First-principles data

Q: What does r²SCAN give for CsLiSO₃·2H₂O (Cm, no. 8)?
A: The largest linear electro-optic coefficient is 3.10 pm/V, the maximum n³r is 11.6 pm/V and the max. EO figure of merit n³r/εr (εr parallel to the field) is 2.08 pm/V.